First-principles data

| compound | space group | theory | remark | result |
|---|---|---|---|---|
| MgPdSn | No. 216 | r2SCAN | - | conventional cell volume (12 atoms) 250.0 Å³ |
| SrAl2O4 | C2 | r²SCAN+rVV10 | - | conventional cell volume 381.4 Å³; number of formula units Z 4 |
| Rb4Cu3PuCl12 | No. 69 | r²SCAN+U+rVV10 | - | conventional cell volume (80 atoms) 2022 Å³ |
| CrZr2AsSe4 | No. 156 | r²SCAN+rVV10 | - | conventional cell volume (8 atoms) 186.6 Å³ |
| K2AgSb | Cmcm | LDA | - | conventional cell volume 500.0 Å³; number of formula units Z 4; volume per atom 31.25 Å³ |
| Ca2Tl3In | No. 164 | r2SCAN | - | conventional cell volume (Z = 1) 167.0 Å³ |
| TaTi3Se8 | No. 164 | GFN1-xTB (tight binding) | doubtful: it relaxed to a cell whose proportions differ from the given one's by over 8% | conventional cell volume 228.6 Å³; number of formula units Z 1 |
| VGeP | No. 129 | HISS | - | conventional cell volume (6 atoms) 81.67 Å³ |
| SrHg2As2 | P-3m1 | PBEsol | - | conventional cell volume (Z = 1) 127.4 Å³ |
| Sc2GaN3 | No. 36 | r2SCAN | - | conventional cell volume 303.6 Å³; number of atoms in the cell 24 |
| ScInN2 | No. 166 | PBEsol | - | conventional cell volume (hexagonal axes, 12 atoms) 144.1 Å³ |
| NbMoSiC | No. 187 | r2SCAN | - | conventional cell volume 106.6 Å³; number of formula units Z 2; volume per atom 13.33 Å³ |